DFT results

[r2SCAN+SOC] CoCu5 in Cmmm, #65 (remark: another spin order may be lower): net magnetic moment = 1.74 μB per formula unit
[r2SCANh] Lu15MgTi7TaO40 in P1, #1: net magnetic moment = 0.00 μB per formula unit
[BLYP] Fe2P-type Pd2Si: net magnetic moment = 0.00 μB per formula unit
[DFT (r2SCAN)] Li7DyS5 in P2/m, #10 (remark: 4f moments left out): net magnetic moment = 0.00 μB per formula unit
[mBEEF] MnC18N5H16O4 in P-1, #2 (remark: other calculations of this phase find no net moment): net magnetic moment = 4.00 μB per formula unit
[DFT (r2SCAN)] Ba4Pd in P2/m, #10 (remark: the magnetic order is undecided): net magnetic moment = 0.36 μB per formula unit
[r2SCAN+U+rVV10] Cs2LiMoCl6 in P-3m1: net magnetic moment = 0.00 μB per formula unit
[DFT (r2SCAN)] Al2PBr3 in I-42d, #122: net magnetic moment = 0.00 μB per formula unit
[DFT (r2SCAN)] LaBiOSe2 in P4/nmm: net magnetic moment = 0.00 μB per formula unit
[r2SCAN+D4] S3Cl in C2/m: net magnetic moment = 0.00 μB per formula unit
[DFT (r2SCAN)] Mn2AlC2 in Cmmm, #65 (remark: another spin order may be lower): net magnetic moment = 4.27 μB per formula unit
[DFT (PBE)] La2NiTiO6 in P4/mmm: net magnetic moment = 0.48 μB per formula unit
[DFT (PBEsol)] Mn2C in I4/mcm, #140 (remark: another spin order may be lower): net magnetic moment = 0.55 μB per formula unit
[DFT (r2SCAN)] SrIrIn2 in Cmcm, #63: net magnetic moment = 0.00 μB per formula unit
[r2SCAN+U] Na2Mn2Si2O7 in P21/c: net magnetic moment = 0.00 μB per formula unit
[DFT (r2SCAN)] InSb2O4Cl in P4/mmm, #123: net magnetic moment = 0.00 μB per formula unit
[r2SCAN+U] Ti2VO6 in Ima2, #46: net magnetic moment = 1.00 μB per formula unit
[DFT (r2SCAN)] Mg2Pd5Sn in Pbam, #55: net magnetic moment = 0.00 μB per formula unit
[r2SCAN+U+rVV10] Ag3MoBr2Cl6 in C2/m, #12: net magnetic moment = 1.05 μB per formula unit
[DFT (r2SCAN)] Li2SnGeO4 in C2, #5: net magnetic moment = 0.00 μB per formula unit
[MS2] FeCo2 in P-3m1: net magnetic moment = 6.05 μB per formula unit
[hybrid DFT (HSE06)] Ac2Be2O5 in C2/c, #15: net magnetic moment = 0.00 μB per formula unit
[DFT (r2SCAN)] Ag2InGaSe4 in I-42m, #121: net magnetic moment = 0.00 μB per formula unit
[r2SCAN+rVV10] Zn2GaO3(NO3) in P-62m: net magnetic moment = 0.00 μB per formula unit